{"compound": "CdPbCu4O6", "space_group": "Pmm2", "method": "r2SCAN+D3(BJ)", "remark": "doubtful: it includes the strain energy of another functional's geometry", "ΔEf [eV/atom]": -0.85}
{"compound": "C₁₀H₅F₄MnO₂", "space_group": "P1̄", "method": "r2SCAN+rVV10", "elastic stiffness C45 [GPa]": 0.1, "elastic stiffness C46 [GPa]": 0.0, "elastic stiffness C56 [GPa]": -1.5}
{"compound": "amorphous tin silicon tungsten gallium oxide (Sn₀.₅₂Si₀.₂₁W₀.₂Ga₀.₀₇O₂.₁₆₅)", "method": "r2SCAN+rVV10", "remark": "a learned potential made the glass", "mass density (ρ) [g/cm3]": 5.486, "Young's modulus (Y) [GPa]": 83.140, "avg. CN of cations": 5.101, "avg. bond length [Å]": 1.924, "E_form [eV/atom]": -2.078}
{"compound": "NiPt₁₄Sb", "space_group": "Cmmm", "method": "r2SCAN meta-GGA", "atomic volume [Å³/atom]": 15.5}
{"compound": "MgHg₂Zn₂S₅", "space_group": "R3m", "method": "r2SCAN meta-GGA", "atomic volume [Å³/atom]": 22.6}
{"compound": "NaBaZrF7", "space_group": "Pnma", "method": "r2SCAN meta-GGA", "E above hull [meV/atom]": 0.0, "cohesive energy (E_coh) [eV/atom]": 5.46, "calculated density [g/cm3]": 4.57}
{"compound": "ScHfZr₃", "space_group": "Cm", "method": "HSE06 hybrid DFT", "lowest optical phonon frequency at Γ (imaginary shown as negative) [1/cm]": 55.50}
{"compound": "La₅Au", "space_group": "Cm", "method": "r2SCAN meta-GGA", "total spin mag. moment incl. SO coupling [μB per formula unit]": 0.22}
{"compound": "TaON", "space_group": "I41md", "method": "r2SCAN meta-GGA", "Pugh's ductility index (B/G)": 3.02, "longitudinal sound velocity vL [km s⁻¹]": 5.98, "transverse sound velocity [km s⁻¹]": 2.87, "vm [km s⁻¹]": 3.22, "Debye characteristic temperature [K]": 407, "glass limit of κ_lat [W/m·K]": 1.2}
{"compound": "Sr₂SbO₂Se₂", "space_group": "C2/m", "method": "r2SCAN meta-GGA", "principal EFG component Vzz at the Se site [×10²¹ V/m²]": -22.3, "asymmetry parameter of the electric field gradient at Se": 0.23}
{"compound": "RbTl₂MnBr₆", "space_group": "P1", "method": "r2SCAN+U+rVV10", "valence band edge splitting ΔEv between spin channels [eV]": 0.07, "energy of the other spin channel's band edge above the conduction band minimum [eV]": 2.79}
{"compound": "Ba₃ThSe₅S₂", "space_group": "Imm2", "system": "chlorine-on-sulfur substitution", "method": "r2SCAN+rVV10 with HSE06 band edges", "number of unpaired electrons in the +1 charge state": 0.00, "number of unpaired electrons in the 0 charge state": 1, "number of unpaired electrons in the -1 charge state": 0.00}